DFT results

formula  space group  system  method  remark  surface semilocal electron affinity [eV]  surface semilocal ionisation energy [eV]
Sn<sub>4</sub>(CO<sub>3</sub>)Cl<sub>6</sub>·H<sub>2</sub>O(012)  No. 11  -  r2SCAN+rVV10  -  3.13  6.34
lithium metasilicate(100)  No. 36  -  r2SCAN+rVV10  -  0.15  6.19
ordered Sc<sub>0.25</sub>Al<sub>0.75</sub>N(10-1)  No. 8  -  r2SCAN+rVV10  from the mean of two faces 1.8 eV apart  1.26  5.49
Bi2Ge2Te5  P-3m1  (0001) surface  r2SCAN+rVV10  the crystal distorts in a learned potential  4.17  4.53
clinopyroxene magnesium metagermanate(110)  No. 15  -  r2SCAN+rVV10  about 0.3 eV less on a face of like energy  3.96  7.33